r²SCAN run on Sc₂InAlN₄ (Pm, No. 6), under uniaxial strain of -2% in the [010] direction finished: longest N bond length in the first coordination shell = 2.205 angstrom, average strain perpendicular to the loading direction = 0.757 %
HSE06+D3 run on C4H10N4O2 (P-1) finished: longest N bond length in the first coordination shell = 1.021 angstrom
r²SCAN run on Ta3N5 (Cmcm), +1.5% uniaxial strain along [100] finished: longest N bond length in the first coordination shell = 2.262 angstrom, average strain perpendicular to the loading direction = -0.517 %
HSE06+D3 run on C₂H₅N₁₁O₂ (P1̄, No. 2), pressure: 1.5 GPa finished: longest N bond length in the first coordination shell = 1.347 angstrom, relative volume change = -7.668 %